We ran r²SCAN on Sn in place of Si at the interface of CoSi2(001) on Si(001), with half a plane of Co (1.69×10¹⁴ per cm²) (remark: an idealized interface; this method failed its lab check) and found that its electron barrier is 0.55 eV and its hole barrier is 0.23 eV. When SrCaCu4Al2 in No. 187 is calculated with r²SCAN, the shear modulus is 32.3 GPa, the Young's modulus is 82.2 GPa, the Poisson ratio is 0.27, the density is 4.48 g/cm³, the hydrostatic bulk modulus is 57.1 GPa and the universal anisotropy index is 2.4.